r²SCAN+D3 run on rutile germanium dioxide (P42/mnm, tetragonal) finished: conventional cell volume = 55.44 Å³, number of atoms in the cell = 6, volume per atom = 9.240 Å³
PBEsol run on tetragonal La2BiAlO6 (P4/mmm, tetragonal) finished: conventional cell volume (Z = 1) = 139.3 Å³
PET-OMat-S (machine-learned potential) run on monoclinic Ba3Pb3P4S16 (C2/m, monoclinic) finished: conventional cell volume (Z = 2) = 1351 Å³
r2SCAN run on Ru2Ir (P-3m1) finished: conventional cell volume (3 atoms) = 41.28 Å³
OFR2 run on hexagonal Ni3In2Bi (P6/mmm, hexagonal) finished: conventional cell volume = 104.4 Å³, number of formula units Z = 1
BEEF-vdW run on tetragonal gallium monoxide (I4/mmm, tetragonal) finished: conventional cell volume (Z = 4) = 115.0 Å³, volume per atom = 14.38 Å³
PET-OMat-S (machine-learned potential) run on rhombohedral WMo4 (R-3m, rhombohedral) finished: conventional cell volume (hexagonal axes, 15 atoms) = 238.0 Å³, volume per atom = 15.87 Å³
MACE-MPA-0 (machine-learned potential) run on orthorhombic CsAuTe (Cmcm, orthorhombic) finished: conventional cell volume (12 atoms) = 543.0 Å³, volume per atom = 45.25 Å³
r2SCAN run on Sc5GeS4 (I4/m) finished: conventional cell volume = 367.4 Å³, number of formula units Z = 2, volume per atom = 18.37 Å³
MACE-MPA-0 (machine-learned potential) run on ZrAgAl (I4mm) finished: conventional cell volume = 109.5 Å³, number of formula units Z = 2
PET-OMat-S (machine-learned potential) run on cubic zirconium dodecaboride (Fm-3m, cubic) finished: conventional cell volume = 405.9 Å³, number of formula units Z = 4
PBEsol run on orthorhombic NbWB (Cmcm, orthorhombic) finished: conventional cell volume (12 atoms) = 152.5 Å³
r2SCAN run on CsAgO2 (Cmcm) finished: conventional cell volume = 386.7 Å³, number of formula units Z = 4
r²SCAN+rVV10 run on orthorhombic NbPSe (Immm, orthorhombic) finished: conventional cell volume (12 atoms) = 209.3 Å³
r2SCAN run on cubic Ti3Rh (Pm-3n, cubic) finished: conventional cell volume (8 atoms) = 125.8 Å³
r²SCAN+SOC run on L12 Pt3Sn (Pm-3m, cubic) finished: conventional cell volume = 65.14 Å³, number of atoms in the cell = 4
LAK run on D0a NbNi3 finished: conventional cell volume = 101.0 Å³, number of formula units Z = 2
r2SCAN run on orthorhombic ScCoSi (Pnma, orthorhombic) finished: conventional cell volume (12 atoms) = 174.0 Å³, volume per atom = 14.50 Å³
MACE-MPA-0 (machine-learned potential) run on Bi (P4/nmm) finished: conventional cell volume = 69.57 Å³, number of atoms in the cell = 2
PBEsol run on monoclinic TiOs3O8 (P2, monoclinic) finished: conventional cell volume (12 atoms) = 122.2 Å³
LDA run on wurtzite cadmium sulfide (P63mc, hexagonal) finished: conventional cell volume = 94.97 Å³, number of formula units Z = 2
HSE06 run on monoclinic K4NiO4 (C2/m, monoclinic) finished: conventional cell volume (Z = 2) = 324.9 Å³
PBE run on rhombohedral GaAlO3 (R-3, rhombohedral) finished: conventional cell volume (hexagonal axes) = 282.5 Å³, number of atoms in the cell = 30
SevenNet-l3i5 (machine-learned potential) run on orthorhombic InScAl2O6 (Imm2, orthorhombic) finished: conventional cell volume = 200.6 Å³, number of atoms in the cell = 20, volume per atom = 10.03 Å³
PBE run on B2 TiRu finished: conventional cell volume (Z = 1) = 29.23 Å³, volume per atom = 14.62 Å³
r2SCAN run on Tl2SrO4 (Fd-3m) finished: conventional cell volume (Z = 8) = 931.8 Å³
r²SCAN+rVV10 run on tetragonal Ce4Ge2Bi (I-42d, tetragonal) finished: conventional cell volume (28 atoms) = 817.3 Å³
PBE run on rhombohedral Dy2Rh3Si (R-3m, rhombohedral) finished: conventional cell volume (hexagonal axes) = 313.6 Å³, number of atoms in the cell = 18
r²SCAN+D3(BJ) run on trigonal Ag2HfCl6 (P-31m, trigonal) finished: conventional cell volume (Z = 1) = 227.5 Å³
HSE06 run on zincblende magnesium telluride finished: conventional cell volume (8 atoms) = 269.4 Å³, volume per atom = 33.67 Å³
PBE run on monoclinic Sc7GaN8 (P2/m, monoclinic) finished: conventional cell volume = 181.5 Å³, number of formula units Z = 1, volume per atom = 11.34 Å³
PBEsol run on AuPt2Zn (I-4m2) finished: conventional cell volume = 121.3 Å³, number of atoms in the cell = 8